r2SCAN+U gives YMoF6 [R-3] a conduction-band effective mass of 5.70 m₀.
rSCAN gives trigonal ordered W0.5Mo0.5Se0.75Te1.25 [P3m1] (remark: doubtful) a conduction-band effective mass of 0.84 m₀.
r2SCAN+rVV10 predicts that hexagonal Rb3Rh2Br9 [P63/mmc] has a conduction-band effective mass of 1.30 m₀.
DFT-r2SCAN predicts that tetragonal CuAl3In2Se8 [P-4] has a conduction-band effective mass of 0.19 m₀.
r2SCAN+rVV10 gives rhombohedral Na3LuCl6 [R-3] a conduction-band effective mass of 4.10 m₀.
r2SCAN+rVV10 predicts that orthorhombic RbCuPuTe3 [Cmcm] has a conduction-band effective mass of 6.80 m₀.
DFT-r2SCAN predicts that monoclinic Li2In(HPO4)(PO4) [P21] has a conduction-band effective mass of 0.61 m₀.
vdW-DF-C09 predicts that rhombohedral ScFBrI [R3m] (remark: doubtful) has a conduction-band effective mass of 1.09 m₀.
DFT-r2SCAN predicts that monoclinic ordered PbGe0.5Si0.5O4 [C2/m] has a conduction-band effective mass of 0.15 m₀.
DFT-r2SCAN predicts that CuGaGeS4 [I-4] has a conduction-band effective mass of 0.42 m₀.
mBJ predicts that trigonal ordered Al0.5In0.5SiTe3 [P312] has a conduction-band effective mass of 0.33 m₀.
r2SCAN+rVV10 gives monoclinic RbMnCrSe3 [P21/m] a conduction-band effective mass of 7.30 m₀.